crystal & space group & system & functional & remark & result \\
\hline
Hf2MnCo & Fm-3m & - & r2SCAN meta-GGA & - & net magnetization 0.00 μB/atom \\
Mg2Co3Ga4 & Fmmm, No. 69 & - & r2SCAN meta-GGA & - & volume scaling exponent of the magnetic moment 0.67; bulk modulus of elasticity 99.0 GPa \\
Ga2SiSe & I-42d, No. 122 & -1% biaxial strain in the (100) plane & DFT-LDA & - & elastic strain energy 1.451 meV/atom; average of the two in-plane principal stresses (tension taken as positive) -0.989 GPa \\
Cd2SiO4 & R-3 & gap: HSE06, wavelength: 589, thickness: 500 & r2SCAN with independent particles and HSE06's gap, where absorption reaches 1 per μm & 0.64 eV above the gap & absorption onset (α = 1 μm⁻¹) 4.05 eV \\